Calculated properties

4H SiC(10-10) covered by CoAl(100) was studied in r²SCAN+rVV10, where its d_min (film–substrate) equals 1.87 angstrom and its interface dipole barrier equals -1.07 eV.

I4/mcm CuAl2(211) on P3121 AlPO4(10-10), fit 2 was studied in r²SCAN+rVV10, where its d_min (film–substrate) equals 1.77 angstrom and its interface dipole barrier equals -0.125 eV.

Se(10-10) covered by YB2(11-20) was studied in r²SCAN+rVV10, where its d_min (film–substrate) equals 2.04 angstrom and its interface dipole barrier equals -1.73 eV.

Within r²SCAN+rVV10, BAsO4(100) covered by δ-NbN(100) is found to have a d_min (film–substrate) of 1.93 angstrom and an interface dipole barrier of -3.09 eV.

Within r²SCAN+rVV10, P4/mmm SrNb4O6(001) on R-3m KNdTe2(10-14) is found to have a d_min (film–substrate) of 2.60 angstrom and an interface dipole barrier of -0.958 eV.

Within r²SCAN+rVV10, As2Te3(100) covered by TiAl(110) is found to have a d_min (film–substrate) of 2.43 angstrom and an interface dipole barrier of -0.30 eV.

Within r²SCAN+rVV10, Sc2Te3(001) covered by VN(100) is found to have a d_min (film–substrate) of 2.22 angstrom and an interface dipole barrier of -0.864 eV.

Within r²SCAN+rVV10, C2/m NbTe2(20-1) on Fd-3m Si(111) is found to have a d_min (film–substrate) of 2.58 angstrom.

Within r²SCAN+rVV10, Fd-3m C(110) on P-6m2 InSe(0001) is found to have a d_min (film–substrate) of 3.11 angstrom.

Within r²SCAN+rVV10, hexagonal Si3N4(10-10) covered by PtIn2(111), fit 2 is found to have a d_min (film–substrate) of 2.12 angstrom and an interface dipole barrier of -2.28 eV.

YPO4(100) covered by WSi2(101) was studied in r²SCAN+rVV10, where its d_min (film–substrate) equals 1.78 angstrom and its interface dipole barrier equals 1.30 eV.

Within r²SCAN+rVV10, rhombohedral Ga2O3(01-12) covered by Pt(111), fit 2 is found to have a d_min (film–substrate) of 2.12 angstrom and an interface dipole barrier of 0.676 eV.

Within r²SCAN+rVV10, Fm-3m CoSi2(111) on Fm-3m Mg2Si(111) is found to have a d_min (film–substrate) of 2.48 angstrom and an interface dipole barrier of 2.25 eV.

Sr4P2O(001) covered by Al(111) was studied in r²SCAN+rVV10, where its d_min (film–substrate) equals 2.36 angstrom and its interface dipole barrier equals 1.82 eV.

Fm-3m Ni(100) on Pnma CaMnO3(010) was studied in r²SCAN+rVV10, where its d_min (film–substrate) equals 1.87 angstrom and its interface dipole barrier equals -1.06 eV.

Ba5Ta4O15(0001) covered by Sc2C(0001) was studied in r²SCAN+rVV10, where its d_min (film–substrate) equals 2.09 angstrom and its interface dipole barrier equals 2.25 eV.

Pm-3m RuAl(110) on R-3m LaSb5O12(10-14) was studied in r²SCAN+rVV10, where its d_min (film–substrate) equals 1.74 angstrom.

Fm-3m Pd(100) on Ia-3 Sc2O3(110) was studied in r²SCAN+rVV10, where its d_min (film–substrate) equals 2.08 angstrom and its interface dipole barrier equals 1.46 eV.

MgF2(110) covered by TiW(110) [bcc (110)] was studied in r²SCAN+rVV10, where its d_min (film–substrate) equals 2.05 angstrom and its interface dipole barrier equals 0.389 eV.

Within r²SCAN+rVV10, MnPS3(001) covered by WB(001) is found to have a d_min (film–substrate) of 2.07 angstrom and an interface dipole barrier of -0.441 eV.

Within r²SCAN+rVV10, MgSe(100) covered by GdSb(100) is found to have a d_min (film–substrate) of 3.13 angstrom and an interface dipole barrier of 0.24 eV.

Fd-3m YIr2(100) on Fm-3m CdO(100) was studied in r²SCAN+rVV10, where its d_min (film–substrate) equals 2.19 angstrom and its interface dipole barrier equals -0.854 eV.

SrS2(100) covered by NiAl(110) was studied in r²SCAN+rVV10, where its d_min (film–substrate) equals 2.23 angstrom and its interface dipole barrier equals 0.34 eV.

Within r²SCAN+rVV10, Cmcm NiB(010) on Cm ScAl3N4(010) [wurtzite (11-20)] is found to have a d_min (film–substrate) of 1.95 angstrom and an interface dipole barrier of 1.68 eV.

Within r²SCAN+rVV10, Fd-3m MgAl2O4(100) on P3121 Te(10-10) is found to have a d_min (film–substrate) of 2.70 angstrom.

Within r²SCAN+rVV10, I41md NbP(001) on Fm-3m PaN(100) is found to have a d_min (film–substrate) of 2.23 angstrom.

Within r²SCAN+rVV10, In2O3(100) covered by MoP(10-10) is found to have a d_min (film–substrate) of 1.57 angstrom and an interface dipole barrier of -0.32 eV.

MgAl2O4(100) covered by Ni3S2(10-11) was studied in r²SCAN+rVV10, where its d_min (film–substrate) equals 1.90 angstrom.

CdSnP2(110) covered by NbAs(001) was studied in r²SCAN+rVV10, where its d_min (film–substrate) equals 2.43 angstrom.

Tl2BeF4(001) covered by TaN(10-11) [P-6m2] was studied in r²SCAN+rVV10, where its d_min (film–substrate) equals 2.07 angstrom and its interface dipole barrier equals 0.95 eV.

Within r²SCAN+rVV10, Fd-3m YRh2(100) on R-3m Bi2GeTe4(0001) is found to have a d_min (film–substrate) of 2.58 angstrom and an interface dipole barrier of -1.10 eV.

Within r²SCAN+rVV10, Fm-3m Co2FeAl(100) on P4/nmm LiOH(001) is found to have a d_min (film–substrate) of 2.09 angstrom and an interface dipole barrier of 2.48 eV.